Computed values

At the PBEsol level, a neutral native chlorine interstitial in Ag1 Cl6 Fr2 Sb1 (Fm-3m, #225) (pure-element reservoirs, 30-atom supercell) shows a ΔEf of 1.46 eV.

At the r²SCAN level, F1 La1 Te1 (P-6m2, #187) shows a phonon frequency ω of the mode with the highest Raman intensity of 112 1/cm, an area fraction of the most intense Raman line in per cent of 100, an absolute Raman efficiency of the dominant peak of 710 ×10⁻⁹ per cm per sr, a Raman efficiency (total) of 710 ×10⁻⁹ per cm per sr and an average electronic permittivity εel of 7.06.

At the rVV10 level, Sb4 Se3 (Pnma, #62) shows a theoretical energy band gap of 0.84 eV.

According to r²SCAN, Ag1 B1 O2 (Cc, #9) has a mean Bader charge on silver atoms of 0.62 e, a mean Bader charge on boron atoms of 2.43 e and a mean Bader charge on oxygen atoms of -1.53 e.

At the HSE06 level, C1 Fe1 O7 S1 (P-1, #2) shows a maximum absolute local magnetic moment on Fe (atomic-sphere integration) of 3.99 μ_B and a maximum absolute local magnetic moment on O (atomic-sphere integration) of 0.37 μ_B.

At the r²SCAN level, Ag1 La1 Si1 (Immm, #71) shows a mean Bader charge on lanthanum atoms of 1.57 e, a mean Bader charge on silver atoms of -0.73 e and a mean Bader charge on silicon atoms of -0.84 e.

According to HISS, C10H8N2S2 (P21/c) (at 2 GPa) has an average electron effective mass of 1.12 m0.

At the r²SCAN level, Er1 Ni6 Si4 (P-6m2, #187) (remark: 4f moments left out) shows a magnetization M of 0.00 Bohr magnetons per atom.

According to GW (G0W0@r2SCAN), Cl2 Li5 N1 (R-3m, #166) has a theoretical energy band gap of 4.01 eV.

According to r2SCAN+rVV10, R-3c LaAlO3(01-12) on I41/amd TiO2(112), fit 2 has a shortest interatomic distance across the interface of 1.76 Å.

At the r²SCAN level, Pt1 Rh1 Zr6 (I4/mmm, #139) shows a DOS at the Fermi level of 0.77 per eV per atom.

At the r2SCAN+U level, Al1 Co1 Cu2 O7 Sr2 (Ima2, #46) shows an average volume per atom of 12.3 Å³ per atom.

At the r²SCAN level, Ge3 Pd4 Sr2 Zn1 (P-4m2, #115) shows a DOS at the Fermi level of 0.51 per eV per atom.

At the r²SCAN level, SrIrPdAl2 (P4/nmm) shows a Vzz(Sr) of 2.17 ×10²¹ V/m², a (Vxx − Vyy)/Vzz at the Sr site of 0.00, an unsigned quadrupole coupling constant (QCC) of Sr of 16.0 MHz, a highest NQR transition frequency for Sr of 2.67 MHz, a Vzz(Pd) of 8.39 ×10²¹ V/m² and a (Vxx − Vyy)/Vzz at the Pd site of 0.00.

At the r²SCAN level, BaIr2Si2 (I4/mmm) shows an absorption cross section per unit volume of a small sphere in water from 400 to 700 nm of 18 μm²/μm³ and an absorption cross section per unit volume of a small sphere in water from 700 to 1350 nm of 5.8 μm²/μm³.

According to r²SCAN, Nd4 O12 Zr3 (P-1, #2) has a closest Zr–O contact distance of 2.07 Å and a closest Nd–O contact distance of 2.31 Å.

According to r²SCAN, Ca3 Sn3 Zn2 (Cmcm, #63) has a DOS at the Fermi level of 0.18 per eV per atom.

At the r2SCAN+rVV10 level, KCuZrTe2S (Cmcm) shows a closest Cu–S contact distance of 2.33 Å, a closest Cu–Te contact distance of 2.58 Å, a closest Zr–S contact distance of 2.66 Å and a closest K–S contact distance of 3.29 Å.

According to r2SCAN+U, As2 F12 Mn1 O4 S2 (Fdd2, #43) has an E above hull of 27 meV/atom and a calculated density of 3.02 g cm⁻³.

At the r²SCAN level, Cr1 Mo4 V5 (P4/mmm, #123) shows a Cr atomic magnetic moment μ(Cr) of 1.70 μ_B.

According to r²SCAN, Cu7 Sr1 Zn5 (Imm2, #44) has a Sr 4d PDOS at EF (states/eV/Sr atom) of 0.65, a Cu 3d PDOS at EF (states/eV/Cu atom) of 0.082 and a Zn 3d PDOS at EF (states/eV/Zn atom) of 0.009.

According to r²SCAN, Al2 Ba2 Ga1 Pt1 (P4mm, #99) has an unscreened Drude ħω_p of 3.56 eV, a minimum Drude plasma frequency over polarization directions of 1.46 eV, a position of the lowest plasmon resonance of 10.88 eV, a negative of the ratio of the real to the imaginary part of the permittivity at 633 nm of 0.24, a solar absorptance αs (opaque) of 43 % and a luminous transmittance of a 10 nm thick film of 27 %.

According to HSE06, Sm2MnTiO6 (P21/c) (remark: 4f levels left out) has a theoretical energy band gap of 2.88 eV.

At the HSE06 level, Ca2 N4 Np1 Y1 (P2/m, #10) shows a theoretical minimum vertical gap between the valence and conduction bands of 1.74 eV.

According to r²SCAN, As1 Pd1 Y1 (Pnma, #62) (calculated at 600 K) has a cubic anharmonicity of the forces at classical thermal amplitudes as a percentage of the harmonic term of 26, a four-phonon percentage of the total scattering rate of heat-carrying phonons of 18 and a percentage contribution of tunneling to thermal conductivity of 18.

At the r²SCAN level, the Zr5Ge3/ZnO(0001) interface shows a γ_int of -2.56 J m⁻².

At the HSE06 level, Ca3 Ce2 P6 Th1 (C2/m, #12) shows a theoretical energy band gap of 1.05 eV.

At the r²SCAN level, Ba(OH)Br (Pnma) shows a mean Ba Bader volume of 26.6 Å^3, a mean O Bader volume of 17.9 Å^3, a mean H Bader volume of 3.2 Å^3 and a mean Br Bader volume of 40.2 Å^3.

According to r2SCAN+U, TiO (Pmm2) has a formation energy of -2.55 eV per atom. As measured, TiO (phase not stated) has a formation enthalpy of -519.7 kJ/mol (298 K).

At the r2SCAN+rVV10 with HSE06 band edges level, a nickel substitutional on indium in As1 Cd1 In1 S1 (R3m, #160) shows an E_ZPL (electron capture, initial charge 0) of 0.48 eV, a lattice reorganization energy λ (e⁻ capture, initial q = 0) of 0.20 eV, a mean phonon energy Eph for capture of an electron by the 0 charge state of 21 meV, a HR factor S, lower limit (e⁻ capture, charge state 0) of 9.2, a classical barrier height Eb for radiationless electron capture at defect charge 0 of 0.10 eV and a PL peak position for radiative electron capture by the 0 charge state of 0.28 eV.

According to r²SCAN, Zr2Si on GaAs(110) has a γ_int of 0.43 J m⁻².

According to AMSET without the carriers' screening of phonons (r2SCAN's bands fitted to HSE06's, with spin-orbit coupling), Ca2W3O8 (Cm) has an AMSET electron drift mobility at T = 600 K of 1 cm2/V·s, a maximum n-type power factor at 600 K (AMSET) of 3.0 μW/(cm K²), a thermoelectric power from AMSET for 10¹⁹ electrons/cm³ at 600 K of -560 μV/K, a peak dimensionless figure of merit for electron carriers at 600 K with an assumed phonon thermal conductivity κph of 0.17, an electron drift mobility along the second-best axis at T = 600 K from AMSET of 0.0 cm2/V·s and a polar optical phonon scattering rate of electrons in the pure crystal at 600 K of 334.0 per ps.